DFT results

r2SCAN gives GaSc6P2 (No. 71) a unit cell volume (Z = 4) of 712.8 Å³. PBEsol gives rocksalt lead telluride (No. 225) a unit cell volume (Z = 4) of 267.4 Å³ and a volume per atom of 33.43 Å³. r2SCAN predicts that nickel oxyhydroxide (NiO(OH)) (No. 36) has a unit cell volume of 131.0 Å³ and a number of formula units Z of 4. r2SCAN predicts that SnGe (No. 8) has a unit cell volume of 344.9 Å³ and a number of formula units Z of 6. SevenNet-l3i5 (machine-learned potential) predicts that zirconium diselenide (ZrSe2) (No. 137) has a unit cell volume of 146.5 Å³ and a number of formula units Z of 2. r2SCAN+D4 predicts that metaarsenous acid (HAsO2) (No. 4) has a unit cell volume of 98.64 Å³ and a number of atoms in the cell of 8. r2SCAN predicts that BiSc5SiSe3S2 (No. 8) has a unit cell volume of 524.9 Å³ and a number of atoms in the cell of 24. TPSS predicts that RuZrN2 (No. 187) has a unit cell volume (Z = 1) of 44.53 Å³. r2SCAN gives Al2Ga2PSbAs2 (No. 6) a unit cell volume of 189.0 Å³ and a number of formula units Z of 1. r2SCAN gives tetragonal germanium arsenide a unit cell volume (4 atoms) of 81.56 Å³. r2SCAN+D4 predicts that ZnCdBi2O4Cl2 (No. 6) has a unit cell volume of 180.8 Å³, a number of formula units Z of 1 and a volume per atom of 18.08 Å³. OFR2 predicts that Mg3S2Se (Immm) has a unit cell volume (12 atoms) of 217.0 Å³. r2SCAN predicts that Ga4Rh5Ge (No. 166) has a unit cell volume (hexagonal axes) of 410.7 Å³, a number of formula units Z of 3 and a volume per atom of 13.69 Å³. MACE-MPA-0 (machine-learned potential) gives Sn5SiN8 (Pm) a unit cell volume of 221.9 Å³ and a number of formula units Z of 1. PET-OMat-S (machine-learned potential) predicts that InZnMg14 (No. 38) has a unit cell volume (Z = 2) of 712.0 Å³. PBEsol predicts that MnFe5Ga2 (I4/mmm) has a unit cell volume (Z = 2) of 184.4 Å³ and a volume per atom of 11.53 Å³.